Simulation summary

r2SCAN predicts that ordered YSn0.5Si0.5 (space group P21/m, monoclinic) has a resistivity–mean free path product along the worst axis of 92.1 ×10⁻¹⁶ Ω m².
r2SCAN predicts that Pd9Ga2Sn (space group P4/mmm, tetragonal) has a resistivity–mean free path product along the worst axis of 12.1 ×10⁻¹⁶ Ω m².
r2SCAN gives Mg3Pt12Ge (space group P4/mmm) a resistivity–mean free path product along the worst axis of 14.4 ×10⁻¹⁶ Ω m².
r2SCAN predicts that LaMgGa3 (space group I-4m2, tetragonal) has a resistivity–mean free path product along the worst axis of 23.0 ×10⁻¹⁶ Ω m².